Simulation summary

Calculations on Cu2MgCl4 in Ama2, orthorhombic with DFT (PBEsol) yield a unit cell volume of 605.9 Å³, a number of formula units Z of 4 and a volume per atom of 21.64 Å³.
Calculations on Be3Fe2Zr3O12 in Ia-3d with r2SCAN+U yield a cell volume (160 atoms) of 1534 Å³.
Calculations on SrZnAsF in P4/nmm with DFT (PBEsol) yield a unit cell volume (8 atoms) of 149.0 Å³ and a volume per atom of 18.63 Å³.
Calculations on HfNiBi in F-43m, cubic with DFT (r2SCAN) yield a unit-cell volume (Z = 4) of 239.2 Å³ and a volume per atom of 19.93 Å³.
With r2SCAN+U, we obtain for NaCo2InF8 in Cmmm a unit cell volume of 307.9 Å³ and a number of formula units Z of 2.
With DFT-LDA, we obtain for LaPtSbO6 in P312, trigonal a volume of the unit cell of 121.3 Å³ and a number of formula units Z of 1.
Calculations on LaZnSbS in R-3m with MACE-MPA-0 (machine-learned potential) yield a cell volume (hexagonal axes, Z = 6) of 646.2 Å³ and a volume per atom of 26.93 Å³.
Calculations on ScBa2NbO6 in Amm2, orthorhombic with MACE-MPA-0 (machine-learned potential) yield a conventional cell volume (20 atoms) of 294.2 Å³ and a volume per atom of 14.71 Å³.